First-principles data

- C₁₂H₂₀CoN₂O₁₂ (C2/m), at 2 GPa: HSE06 total magnetic moment per atom 0.1 μ_B/atom
- Na3NpS4 (P2/c): r²SCAN total magnetic moment per atom 0.0 μ_B/atom
- TiMnSb (Pnma), (100)-oriented surface, 13.4 Å film: r2SCAN+rVV10 (remark: doubtful) total magnetic moment per atom 0.8 μ_B/atom
- GeSeS3 (C2/c): r2SCAN+rVV10 total magnetic moment per atom 0.0 μ_B/atom
- ZrTiCo₂ (Fm-3m): MS2 total magnetic moment per atom 0.5 μ_B/atom
- ZnGa₄ON₄ (Cmc2₁): r²SCAN total magnetic moment per atom 0.0 μ_B/atom
- YTe₃ (Cmcm): r2SCAN+D4 total magnetic moment per atom 0.0 μ_B/atom
- BaCaPuO₆ (P-31c): r²SCAN total magnetic moment per atom 0.0 μ_B/atom
- MgTi₈O₁₆ (P1): r2SCAN+U total magnetic moment per atom 0.1 μ_B/atom
- EuSi(PO4)2 (C2/m): r²SCAN total magnetic moment per atom 0.6 μ_B/atom
- ZnTi₂GeS₆ (Cm): r²SCAN total magnetic moment per atom 0.0 μ_B/atom
- Ba2CeMnO5 (Cmc21): r2SCAN+U total magnetic moment per atom 0.0 μ_B/atom
- MnAu₆Zn (Pcca): r²SCAN (remark: the magnetic order is undecided) total magnetic moment per atom 0.6 μ_B/atom
- HfNb₃S₂ (Pmma): r²SCAN total magnetic moment per atom 0.0 μ_B/atom
- Sr₂Ca₂Zn (I4/mmm): r²SCAN total magnetic moment per atom 0.0 μ_B/atom
- MgGe₄S₂ (R-3m): HSE06+D3 total magnetic moment per atom 0.0 μ_B/atom
- ZrMn₆Si₆ (P6/mmm): r²SCAN total magnetic moment per atom 0.0 μ_B/atom
- TiWCr₂ (Fm-3m): r²SCAN total magnetic moment per atom 0.4 μ_B/atom
- NiPd₄Cu (P4/mmm): r²SCAN total magnetic moment per atom 0.3 μ_B/atom
- Ac₃BiS₃ (R3c): r2SCAN+rVV10 total magnetic moment per atom 0.0 μ_B/atom
- Mg₂TaN₃ (Cmc2₁): PBEsol total magnetic moment per atom 0.0 μ_B/atom
- ScZrCr₄ (I-4m2): r²SCAN total magnetic moment per atom 0.0 μ_B/atom
- MgFe₄(PO₄)₄ (P-1): r2SCAN+U total magnetic moment per atom 0.0 μ_B/atom
- CsTlO2 (P63/mmc): vdW-DF-cx total magnetic moment per atom 0.0 μ_B/atom
- Ca₂ZnP₂ (Cmc2₁): r2SCAN+rVV10 total magnetic moment per atom 0.0 μ_B/atom
- Mo₂Mn₄Zn₃C₃ (C2/c): r²SCAN total magnetic moment per atom 0.0 μ_B/atom
- AlSi₃Te₆ (P312): r2SCAN+D4 total magnetic moment per atom 0.0 μ_B/atom
- Sr3V2O6 (P-1): r2SCAN+U total magnetic moment per atom 0.0 μ_B/atom
- WNi₄Rh (C2/m): r²SCAN total magnetic moment per atom 0.3 μ_B/atom
- CaRhP (P6₃/mmc), on the lattice of CaAuP: PBEsol total magnetic moment per atom 0.0 μ_B/atom
- Rb3Pd2O6 (R-3): r²SCAN total magnetic moment per atom 0.1 μ_B/atom
- Bi2O3 (P4/nmm): r2SCAN+D4 total magnetic moment per atom 0.0 μ_B/atom